Compound; Symmetry; Method; Result
ordered ZnSn0.5Si0.5As2; I-4; DFT (LDA); volume of the unit cell (16 atoms) 358.7 Å³
Zr4Hf3Au2N6; R-3m; DFT-r2SCAN; unit cell volume (hexagonal axes, Z = 3) 606.1 Å³
V5S2; I4/mmm; rVV10; "cell volume (Z = 2) 204.4 Å³; volume per atom 14.60 Å³"
WNbK3O7; Pnnm; r2SCAN+rVV10; cell volume V (48 atoms) 671.5 Å³
Tl2MgCaBr6; R-3; DFT-PBEsol; "volume of the unit cell (hexagonal axes) 933.2 Å³; number of formula units Z 3"
CeMgF6; P42/m; r2SCAN+U; "volume of the unit cell (16 atoms) 197.8 Å³; volume per atom 12.36 Å³"
InAgSeSO8; Cm; DFT-PBEsol; "volume of the unit cell 341.4 Å³; number of formula units Z 2"
CoSi; C2/m; DFT-r2SCAN; "volume of the unit cell 184.5 Å³; number of atoms in the cell 16"
Re2VO8; P-3m1; vdW-DF2; cell volume (11 atoms) 181.0 Å³
CoAgP; P4/nmm; DFT-HSE06; unit cell volume (6 atoms) 84.13 Å³
GeZrCSn; P3m1; DFT (LDA); "conventional cell volume 157.2 Å³; number of formula units Z 2"
RhMg4Sc5; P4/mmm; DFT-r2SCAN; unit cell volume (Z = 1) 218.8 Å³
cubic perovskite URbO3; -; LDA+U; "conventional cell volume 81.00 Å³; number of formula units Z 1"
YC8; P6/mmm; optB86b-vdW; "cell volume 93.41 Å³; number of formula units Z 1"
KRbP6; P4/nbm; PET-MAD-S 1.6 (machine-learned potential); "cell volume V 523.5 Å³; number of formula units Z 2; volume per atom 32.72 Å³"
AgH2N; P-42_1m; HSE06+D3(BJ); "volume of the unit cell 71.17 Å³; number of formula units Z 2"
AlMo4Ti5; P4/mmm; EAM (force field); "volume of the conventional unit cell (Z = 1) 166.7 Å³; volume per atom 16.67 Å³"
Zr3Mg2N5; C2/m; DFT-r2SCAN; unit cell volume (20 atoms) 230.0 Å³
Bi2MgBaSb2; Cm; DFT-PBE; "cell volume 409.8 Å³; number of formula units Z 2; volume per atom 34.15 Å³"
Y8GeAs3Te4; R-3m; r2SCAN+rVV10; "unit cell volume (hexagonal axes, 48 atoms) 1286 Å³; volume per atom 26.80 Å³"
Rb3SbTe4; I-43m; BEEF-vdW; "volume of the unit cell 731.5 Å³; number of atoms in the cell 16; volume per atom 45.72 Å³"
Ba3Ca; P-6m2; HISS; "unit cell volume 250.4 Å³; number of atoms in the cell 4"
α-MnSO4; -; r2SCAN+U; unit cell volume (24 atoms) 277.7 Å³
TaRuCoAl; F-43m; SOGGA; "conventional cell volume 217.5 Å³; number of formula units Z 4; volume per atom 13.59 Å³"
Ag2PdBr4; P4/mmm; RPBE; unit cell volume (7 atoms) 209.7 Å³
In4NP2As; Amm2; DFT-PBEsol; "cell volume 372.5 Å³; number of atoms in the cell 16; volume per atom 23.28 Å³"
Cu2Au4Ba3; C2/m; DFT-r2SCAN; unit-cell volume (18 atoms) 488.9 Å³
Ti3PdPt2Sn3; Imm2; DFT-r2SCAN; unit cell volume (18 atoms) 354.4 Å³
rhombohedral double perovskite MnNiLa2O6; -; DFT-r2SCAN; "cell volume (hexagonal axes) 346.2 Å³; number of atoms in the cell 30"
Mg3MnNi2; Fd-3m; DFT-r2SCAN; "cell volume (96 atoms) 1504 Å³; volume per atom 15.67 Å³"
Bi11RuLa16Te4; I4/mmm; r2SCAN+rVV10; "cell volume 2250 Å³; number of formula units Z 2"
RhTe6; R-3; r2SCAN+rVV10; "cell volume V (hexagonal axes) 579.4 Å³; number of formula units Z 3"